First-principles data

harmonic phonons in HSE06 (as a correction to r2SCAN's) gives La2WN3 (Immm) a S_vib (298 K, HSE06) of 156.0 J/(mol K), a HSE06 harmonic constant-volume heat capacity C_V at 298 K of 124.8 J/(mol K), an ω_upper/ω_lower of the lowest phonon gap (HSE06, 1 if none) of 1, a highest Γ-point phonon frequency without LO-TO splitting (HSE06) of 647 1/cm, a largest imaginary phonon frequency (HSE06, given as negative, 0 if none) of 0 1/cm and a minimum Γ-point optical mode frequency with the HSE06 hybrid functional (imaginary modes negative) of 109 1/cm. r2SCAN+rVV10 gives the copper manganese telluride CuMnTe3 (P-1) an energy above the hull (EAH) of 41 meV atom⁻¹, a cohesive energy of the solid of 3.26 eV per atom, a density of states at the Fermi energy of 0.26 per eV per atom, a Sommerfeld constant without mass enhancement of 3.10 mJ/(mol K²), a ρ_calc of 6.41 g cm⁻³ and a formation enthalpy with spin-orbit coupling of -0.232 eV per atom. r²SCAN gives the zinc tin fluoride ZnSnF4 (P-1) a S_vib at 50 K of 20.4 J/(mol K), a S_vib at 100 K of 58.2 J/(mol K), a S_vib at 200 K of 127.2 J/(mol K), a S_vib at 298 K of 178.2 J/(mol K), a S_vib at 600 K of 276.6 J/(mol K) and a S_vib at 1000 K of 351.6 J/(mol K). r2SCAN, quasi-harmonic to first order, at constant pressure, with the electrons' part, if any gives VO (Pmmn) a heat capacity at constant pressure at 300 K (r2SCAN) of 39.8 J/(mol K). When VO (Fm-3m) is measured, the heat capacity is 45.4 J/(mol K) (298 K). r²SCAN predicts that intermetallic Y2Au3Zn4Al (P-4m2) has an energy above the hull (EAH) of 42 meV atom⁻¹, a cohesive energy of the solid of 3.36 eV per atom, a density of states at the Fermi energy of 0.45 per eV per atom, a Sommerfeld constant without mass enhancement of 10.6 mJ/(mol K²), a ρ_calc of 9.31 g cm⁻³ and a formation enthalpy with spin-orbit coupling of -0.587 eV per atom. r²SCAN gives Ca3Ag3SiP2 (P-62m) an energy above the hull (EAH) of 22 meV atom⁻¹, a cohesive energy of the solid of 3.66 eV per atom, a density of states at the Fermi energy of 0.23 per eV per atom, a Sommerfeld constant without mass enhancement of 4.86 mJ/(mol K²) and a ρ_calc of 4.92 g cm⁻³. r²SCAN predicts that CaMg2Rh (Pnma) has an energy above the hull (EAH) of 0.0 meV atom⁻¹, a cohesive energy of the solid of 3.12 eV per atom, a density of states at the Fermi energy of 0.45 per eV per atom, a Sommerfeld constant without mass enhancement of 4.28 mJ/(mol K²) and a ρ_calc of 3.65 g cm⁻³. r²SCAN gives intermetallic BaRh2 (P63/mmc) an energy above the hull (EAH) of 61 meV atom⁻¹, a cohesive energy of the solid of 4.44 eV per atom, a density of states at the Fermi energy of 0.98 per eV per atom, a Sommerfeld constant without mass enhancement of 6.90 mJ/(mol K²) and a ρ_calc of 9.38 g cm⁻³. r2SCAN+rVV10 gives the barium silver antimonide Ba2AgSb (Amm2) an energy above the hull (EAH) of 96 meV atom⁻¹, a cohesive energy of the solid of 3.42 eV per atom, a density of states at the Fermi energy of 0.07 per eV per atom, a Sommerfeld constant without mass enhancement of 0.68 mJ/(mol K²), a ρ_calc of 5.64 g cm⁻³ and a formation enthalpy with spin-orbit coupling of -0.814 eV per atom. r²SCAN gives SrPd3Sb2 (C2/m) an energy above the hull (EAH) of 0.0 meV atom⁻¹, a cohesive energy of the solid of 3.97 eV per atom, a density of states at the Fermi energy of 0.45 per eV per atom, a Sommerfeld constant without mass enhancement of 6.42 mJ/(mol K²), a ρ_calc of 8.33 g cm⁻³ and a formation enthalpy with spin-orbit coupling of -0.763 eV per atom. r2SCAN+rVV10 predicts that BaZnOTe (P63mc) has a C_V,m at 50 K of 37.6 J/(mol K), a C_V,m at 100 K of 64.8 J/(mol K), a C_V,m at 200 K of 85.2 J/(mol K), a C_V,m at 298 K of 92.0 J/(mol K), a C_V,m at 600 K of 97.6 J/(mol K) and a C_V,m at 1000 K of 98.8 J/(mol K). r2SCAN+U gives the bismuth cobalt ruthenium oxide Bi2CoRuO8 (Cmmm) a S_vib at 50 K of 17 J/(mol K), a S_vib at 100 K of 62 J/(mol K), a S_vib at 200 K of 164 J/(mol K), a S_vib at 298 K of 251 J/(mol K), a S_vib at 600 K of 434 J/(mol K) and a S_vib at 1000 K of 582 J/(mol K). GGA-PBEsol predicts that VMo2 (I4/mmm) has an entropy at 298.15 K of 78.60 J/(mol K). r2SCAN+rVV10 predicts that La6Sb2AsSe3 (C2/m) has an energy above the hull (EAH) of 15 meV atom⁻¹, a cohesive energy of the solid of 5.47 eV per atom, a density of states at the Fermi energy of 0.40 per eV per atom, a Sommerfeld constant without mass enhancement of 11.4 mJ/(mol K²), a ρ_calc of 6.29 g cm⁻³ and a formation enthalpy with spin-orbit coupling of -1.964 eV per atom. r2SCAN, harmonic gives the manganese arsenide Mn3As (Cmcm) an upper-to-lower edge frequency ratio of the lowest phonon band gap (r2SCAN, 1 if no gap) of 1, a DFT-r2SCAN zero point energy of 30.1 meV atom⁻¹ and an entropy of lattice vibrations at 298 K at the r2SCAN level of 134.0 J/(mol K). r2SCAN+rVV10 predicts that amorphous Te38Sb36Se26 (remark: a learned potential made the glass) has a phonon entropy S_ph (T = 300 K) of 5.83 k_B per atom and a ZPE of 18.6 meV atom⁻¹.